Calculated properties

cubic MgTiAuPd (space group F-43m) by TM -> unit cell volume 258.9 Å³, number of atoms in the cell 16
rhombohedral Sn3Te4 (space group R-3m) by r²SCAN+rVV10 -> unit cell volume (hexagonal axes, 21 atoms) 670.5 Å³
orthorhombic CuInPI (space group I212121) by PET-OMat-S (machine-learned potential) -> unit cell volume 444.2 Å³, number of formula units Z 4, volume per atom 27.76 Å³
Li2TaBiO6 (space group R3) by r²SCAN -> unit cell volume (hexagonal axes, 30 atoms) 329.5 Å³, volume per atom 10.98 Å³
Li5AuO2Te (space group P4/mmm) by r²SCAN -> unit cell volume (9 atoms) 136.0 Å³, volume per atom 15.11 Å³
orthorhombic U2CoPtPb (space group Pmc21) by PBEsol -> unit cell volume 197.4 Å³, number of formula units Z 2
tetragonal Rb4Mg4Bi3As (space group I4mm) by r²SCAN -> unit cell volume 822.1 Å³, number of formula units Z 2
Sn2Si5 (space group Imma) by PBE -> unit cell volume (28 atoms) 661.9 Å³, volume per atom 23.64 Å³